1. tetragonal Rb8Na15AgSb8Se32 (I-4, no. 82): r²SCAN electron mass in the lightest direction 0.73 mₑ, electron mass in the heaviest direction 0.93 mₑ, electrons' distance to the next band at their edge 0.19 eV, electrons' least distance to the next band, among the states near their edge 0.14 eV, distance from the electrons' edge to the other spin's 0.00 eV, hole mass in the lightest direction 5.07 mₑ